Simulation summary

Q: What does r2SCAN give for Mg14NiZr in #187?
A: The width of the hyperbolic region is 0.00 eV and the mean imaginary part of the interband dielectric function from 800 to 2500 nm is 69.

Task: estimate the r2SCAN result for AgGa2Mg2 in #12.
Answer: width of the hyperbolic region 0.00 eV and mean imaginary part of the interband dielectric function from 800 to 2500 nm 35

Q: What does r2SCAN give for Pt5Sn in #12?
A: The width of the hyperbolic region is 0.00 eV and the mean imaginary part of the interband dielectric function from 800 to 2500 nm is 55.

Q: What does r2SCAN give for Co2La5Mg in #71?
A: The width of the hyperbolic region is 0.00 eV and the mean imaginary part of the interband dielectric function from 800 to 2500 nm is 45.